DFT results

| Crystal | Symmetry | Theory | Result |
|---|---|---|---|
| InSb | C2/m, #12 | LDA | unit-cell volume (4 atoms) 104.2 Å³ |
| IrSbSe4 | C2/m, #12 | r²SCAN+rVV10 | unit cell volume (Z = 2) 286.4 Å³ |
| Te2SO7 | Pmn21, #31 | r²SCAN+rVV10 | unit-cell volume (20 atoms) 273.4 Å³ |
| Ga3Al2As4Sb | Cm | GFN1-xTB (tight binding) | volume of the conventional unit cell 477.4 Å³; number of formula units Z 2 |
| ZrPtS4 | P-1 | HSE06+D3 | volume of the unit cell 515.2 Å³; number of formula units Z 4 |
| La2PtMgN | P4/mmm | GGA-PBEsol | unit cell volume 104.0 Å³; number of atoms in the cell 5 |
| GaInTe2 | P-6m2, #187 | MACE-MPA-0+D3(BJ) (machine-learned potential) | unit cell volume (8 atoms) 258.3 Å³ |
| AlGaAsN | Pmm2 | GGA-PBE | unit cell volume (4 atoms) 67.46 Å³ |
| AgLiS2 | Pnnm, #58 | PET-OMAD-S (machine-learned potential) | unit cell volume (Z = 2) 140.3 Å³ |
| SnGaAg4Cu2 | Amm2, #38 | r²SCAN | unit cell volume 262.0 Å³; number of atoms in the cell 16 |
| BaSb2Te4 | Cmcm, #63 | r²SCAN+rVV10 | cell volume (Z = 4) 988.4 Å³ |
| MgHg4SeTe4 | R3m, #160 | PET-OMAD-S (machine-learned potential) | conventional cell volume (hexagonal axes) 995.8 Å³; number of atoms in the cell 30 |
| InAs | Pbam, #55 | r²SCAN+rVV10 | unit-cell volume (Z = 8) 460.2 Å³ |
| MoTa2B2 | P4/mbm, #127 | r²SCAN | cell volume (Z = 2) 121.1 Å³; volume per atom 12.11 Å³ |
| Ti2BN | Pmma, #51 | r²SCAN | volume of the conventional unit cell 328.0 Å³; number of atoms in the cell 32 |
| NiBa2O4 | I4/mmm, #139 | r²SCAN | unit cell volume 203.7 Å³; number of formula units Z 2; volume per atom 14.55 Å³ |
| AlIn3P4 | R3m, #160 | MACE-MPA-0 (machine-learned potential) | unit cell volume (hexagonal axes) 601.6 Å³; number of formula units Z 3; volume per atom 25.07 Å³ |
| Al2GaIn3Sb6 | Pmm2, #25 | LDA | unit-cell volume 367.9 Å³; number of formula units Z 1; volume per atom 30.66 Å³ |
| Ta3Te2 | I4/mmm, #139 | r²SCAN | unit cell volume 231.1 Å³; number of formula units Z 2; volume per atom 23.11 Å³ |
| Li4P2O7 | P21/c | r²SCAN | conventional cell volume (Z = 4) 564.7 Å³; volume per atom 10.86 Å³ |
| PtPd5La2Si | Cm, #8 | GGA-PBEsol | volume of the unit cell (18 atoms) 326.6 Å³ |
| CO2 | P42/mnm | LDA | unit cell volume (6 atoms) 68.13 Å³ |
| K3CsS6 | Cm, #8 | PET-OMAD-S+D3(BJ) (machine-learned potential) | conventional cell volume 512.7 Å³; number of formula units Z 2 |
| Mn2CrO6 | Cmce, #64 | MACE-MPA-0+D3(BJ) (machine-learned potential) | unit cell volume (36 atoms) 431.1 Å³ |